Calculated properties

formula; symmetry; method; remark; result
orthorhombic AgCu2Pd2Y; Imm2; r2SCAN; -; "elastic stiffness constant C44 53.9 GPa; elastic stiffness constant C55 66.5 GPa; elastic stiffness constant C66 43.7 GPa"
monoclinic PbLiKS2; C2/m; r²SCAN+rVV10; elastically unstable; "elastic stiffness constant C11 27.2 GPa; elastic stiffness constant C12 13.7 GPa; elastic stiffness constant C13 4.2 GPa; elastic stiffness constant C22 50.7 GPa; elastic stiffness constant C23 16.1 GPa; elastic stiffness constant C33 41.4 GPa"
orthorhombic TaCoS4; Pmn2_1; r²SCAN+rVV10; -; "elastic stiffness constant C44 5.3 GPa; elastic stiffness constant C55 13.8 GPa; elastic stiffness constant C66 54.2 GPa"
monoclinic NaNS2O4F2; P2_1/c; r2SCAN; -; "elastic stiffness constant C11 12.5 GPa; elastic stiffness constant C12 7.0 GPa; elastic stiffness constant C13 8.4 GPa; elastic stiffness constant C22 26.6 GPa; elastic stiffness constant C23 18.8 GPa; elastic stiffness constant C33 23.6 GPa"
MoRu; Cmmm; r2SCAN; -; "elastic stiffness constant C44 171 GPa; elastic stiffness constant C55 94.6 GPa; elastic stiffness constant C66 113 GPa"
cubic Sc6CaSe8; Fm-3m; r2SCAN; -; "elastic stiffness constant C11 173 GPa; elastic stiffness constant C12 26.7 GPa; elastic stiffness constant C44 38.8 GPa"
orthorhombic SnZrNiS3; Cmcm; r²SCAN+rVV10; -; "elastic stiffness constant C11 143 GPa; elastic stiffness constant C12 24.1 GPa; elastic stiffness constant C13 11.3 GPa; elastic stiffness constant C22 37.5 GPa; elastic stiffness constant C23 10.9 GPa; elastic stiffness constant C33 169 GPa"
Pd13Si2; P-1; r2SCAN; -; "elastic stiffness constant C11 231 GPa; elastic stiffness constant C12 144 GPa; elastic stiffness constant C13 132 GPa; elastic stiffness constant C22 224 GPa; elastic stiffness constant C23 155 GPa; elastic stiffness constant C33 182 GPa"